| Formula | Symmetry | System | Functional | Result |
|---|---|---|---|---|
| O10 Sc2 Se3 | P2₁/c | selenium monovacancy, 4e site (0.29, 0.1, 0.05) | r2SCAN with HSE06 band edges | unpaired electrons (charge +2) 0.00; unpaired electrons (charge +1) 1; unpaired electrons (charge 0) 0.00; unpaired electrons (charge -1) 1; unpaired electrons (charge -2) 0.00 |
| B2 In1 Nb4 P1 | P-6m2 | - | DFT-r2SCAN | electrons per atom (filled shells, B 2p) 2.4; band centre from the Fermi level (filled shells, B 2p) -2.87 eV; electrons per atom (filled shells, P 3p) 3.5; band centre from the Fermi level (filled shells, P 3p) -3.82 eV |
| Ge1 In1 Pt2 | Pmmn | - | DFT-r2SCAN | states at the Fermi level 0.34 per eV per atom |
| Co2 P2 S1 Se1 | P2₁ | - | PET-OMat-S+D3(BJ) (machine-learned potential) | transverse speed of sound in a polycrystal 4.490 km/s; elastic Debye temperature 621.0 K |